First-principles data

1. Bi4PbTe7 (space group No. 164): HSE06 + spin-orbit coupling intrinsic conductivity per unit relaxation time (σ/τ) at room temperature 0.29 ×10¹⁸ per Ω m s, intrinsic conductivity per unit relaxation time (σ/τ) at T = 600 K 2.0 ×10¹⁸ per Ω m s, intrinsic conductivity per unit relaxation time (σ/τ) at T = 900 K 4.3 ×10¹⁸ per Ω m s
2. RhSb2 (space group P21/c): r2SCAN + spin-orbit coupling (remark: The undoped crystal's own electrons and holes change the coefficient by 10 μV/K or more up to 10¹⁹ per cm³ at 300 K, up to 10²⁰ at 600 K and up to 10²⁰ at 900 K, and the second set's often at heavier doping and lower temperature too. Those values, of which some even have their sign reversed, hang on the gap, and on giving electrons and holes the same relaxation time. HSE06 gives these bands a gap of 0.14 eV) intrinsic conductivity per unit relaxation time (σ/τ) at room temperature 0.52 ×10¹⁸ per Ω m s, intrinsic conductivity per unit relaxation time (σ/τ) at T = 600 K 3.9 ×10¹⁸ per Ω m s, intrinsic conductivity per unit relaxation time (σ/τ) at T = 900 K 10 ×10¹⁸ per Ω m s
3. CoP3 (space group No. 204): r2SCAN + spin-orbit coupling (remark: The undoped crystal's own electrons and holes change the coefficient by 10 μV/K or more up to 10¹⁹ per cm³ at 300 K, up to 10¹⁹ at 600 K and up to 10²⁰ at 900 K, and the second set's often at heavier doping and lower temperature too. Those values hang on the overlap, and on giving electrons and holes the same relaxation time. r2SCAN can close a real gap. HSE06 gives these bands a gap of 0.17 eV) intrinsic conductivity per unit relaxation time (σ/τ) at room temperature 2.9 ×10¹⁸ per Ω m s, intrinsic conductivity per unit relaxation time (σ/τ) at T = 600 K 5.7 ×10¹⁸ per Ω m s, intrinsic conductivity per unit relaxation time (σ/τ) at T = 900 K 8.9 ×10¹⁸ per Ω m s
4. AuYGe (space group No. 186): HSE06 + spin-orbit coupling undoped conductivity σ along lattice vector a divided by scattering time τ at room temperature 36 ×10¹⁸ per Ω m s, undoped conductivity σ along lattice vector a divided by scattering time τ at 600 K 41 ×10¹⁸ per Ω m s, undoped conductivity σ along lattice vector a divided by scattering time τ at 900 K 47 ×10¹⁸ per Ω m s, undoped electrical conductivity over relaxation time along the c axis at room temperature 14 ×10¹⁸ per Ω m s, undoped electrical conductivity over relaxation time along the c axis at 600 K 16 ×10¹⁸ per Ω m s, undoped electrical conductivity over relaxation time along the c axis at 900 K 21 ×10¹⁸ per Ω m s
5. Sn3GeTe4 (space group No. 160): r2SCAN + spin-orbit coupling (remark: The undoped crystal's own electrons and holes change the coefficient by 10 μV/K or more up to 10¹⁸ per cm³ at 300 K, up to 10¹⁹ at 600 K and up to 10¹⁹ at 900 K, and the second set's often at heavier doping and lower temperature too. Those values hang on the gap, and on giving electrons and holes the same relaxation time. r2SCAN usually makes a gap too narrow. HSE06 gives these bands a gap of 0.17 eV) undoped conductivity σ along lattice vector a divided by scattering time τ at room temperature 0.074 ×10¹⁸ per Ω m s, undoped conductivity σ along lattice vector a divided by scattering time τ at 600 K 0.66 ×10¹⁸ per Ω m s, undoped conductivity σ along lattice vector a divided by scattering time τ at 900 K 2.6 ×10¹⁸ per Ω m s, undoped electrical conductivity over relaxation time along the c axis at room temperature 0.17 ×10¹⁸ per Ω m s, undoped electrical conductivity over relaxation time along the c axis at 600 K 1.2 ×10¹⁸ per Ω m s, undoped electrical conductivity over relaxation time along the c axis at 900 K 3.3 ×10¹⁸ per Ω m s